Simulation summary

* orthorhombic LuScInF7 (space group Immm, #71): DFT (PBEsol) volume of the unit cell 608.4 Å³, number of formula units Z 4
* BaC2 (space group P42/mnm): DFT (r2SCAN) volume of the unit cell 148.6 Å³, number of formula units Z 2
* Ta3VCr8 (space group P-4m2): DFT (r2SCAN) volume of the unit cell 160.0 Å³, number of atoms in the cell 12
* hexagonal NiCo2SiGe (space group P-6m2, #187): SevenNet-l3i5 (machine-learned potential) volume of the unit cell (5 atoms) 61.76 Å³
* rhombohedral RbMoCl6 (space group R-3m, #166): DFT (r2SCAN) volume of the unit cell (hexagonal axes) 675.6 Å³, number of formula units Z 3
* hexagonal AlAuB4 (space group P6/mmm, #191): MACE-MPA-0 (machine-learned potential) volume of the unit cell 55.65 Å³, number of formula units Z 1
* hexagonal In4As2Se3 (space group P-6m2, #187): r2SCAN+rVV10 volume of the unit cell 255.2 Å³, number of formula units Z 1, volume per atom 28.35 Å³
* orthorhombic tungstia (space group Ima2, #46): DFT (r2SCAN) volume of the unit cell 217.4 Å³, number of atoms in the cell 16
* rhombohedral Mg4CdSe5 (space group R3m, #160): DFT (PBEsol) volume of the unit cell (hexagonal axes) 797.1 Å³, number of formula units Z 3, volume per atom 26.57 Å³
* monoclinic NiNb2S4Se2 (space group C2/m, #12): rVV10 volume of the unit cell 366.3 Å³, number of formula units Z 2
* cubic Pd12Al3Cd (space group Im-3m, #229): DFT (PBEsol) volume of the unit cell (32 atoms) 466.3 Å³
* cubic TiHg4 (space group Im-3m, #229): DFT (PBEsol) volume of the unit cell 261.5 Å³, number of atoms in the cell 10, volume per atom 26.15 Å³
* luzonite-type InGa3P4: DFT-LDA volume of the unit cell 167.6 Å³, number of formula units Z 1
* monoclinic ordered TiSi0.625Ge0.375 (space group C2/m, #12): optB88-vdW volume of the unit cell (32 atoms) 499.7 Å³
* tetragonal Fe2InSi (space group P4/mmm, #123): WC volume of the unit cell 51.13 Å³, number of formula units Z 1, volume per atom 12.78 Å³
* rhombohedral Hf2Ta2C3 (space group R-3m, #166): DFT (PBEsol) volume of the unit cell (hexagonal axes) 269.0 Å³, number of atoms in the cell 21
* ZnWO4 (space group P2/c): r2SCAN0 volume of the unit cell 129.6 Å³, number of atoms in the cell 12
* rhombohedral VCoNiSi3 (space group R3m, #160): DFT (PBEsol) volume of the unit cell (hexagonal axes, Z = 6) 463.6 Å³
* trigonal Hf2SnSe6 (space group P-31m, #162): r2SCAN+rVV10 volume of the unit cell 233.4 Å³, number of atoms in the cell 9
* tetragonal AuInSn (space group P4/nmm, #129): hybrid DFT (HSE06) volume of the unit cell 138.5 Å³, number of atoms in the cell 6, volume per atom 23.08 Å³
* orthorhombic silicon(IV) oxide (space group Ama2, #40): DFT (r2SCAN) volume of the unit cell 365.7 Å³, number of atoms in the cell 24
* tetragonal TaMo3Si8 (space group P4/mmm, #123): DFT (r2SCAN) volume of the unit cell 163.7 Å³, number of atoms in the cell 12, volume per atom 13.64 Å³
* cubic MgHg3S4 (space group P-43m, #215): PET-OMAD-S (machine-learned potential) volume of the unit cell 196.3 Å³, number of formula units Z 1, volume per atom 24.54 Å³
* tetragonal AuThN (space group P4/nmm, #129): DFT (r2SCAN) volume of the unit cell 121.9 Å³, number of formula units Z 2